{"compound": "BP", "space_group": "P6₃mc", "method": "r2SCAN meta-GGA", "electronic contribution to the dielectric constant from r2SCAN": 8.83, "measured": "BP (zinc-blende, F-43m): electronic permittivity 8.2"}
{"compound": "RbAgHfTe₃", "space_group": "P2₁/m", "method": "r2SCAN meta-GGA", "electronic contribution to the dielectric constant from r2SCAN": 8.47}
{"compound": "benitoite-type BaSnSi₃O₉", "method": "r2SCAN meta-GGA", "electronic contribution to the dielectric constant from r2SCAN": 2.75}
{"compound": "hexagonal perovskite Ba₅Nb₄O₁₅", "method": "r2SCAN meta-GGA", "electronic contribution to the dielectric constant from r2SCAN": 4.64}